First-principles data

thallium cobalt fluoride (TlCoF6) (R-3, no. 148); r²SCAN+rVV10; unit cell volume (hexagonal axes): 309.4 Å³; number of atoms in the cell: 24; volume per atom: 12.89 Å³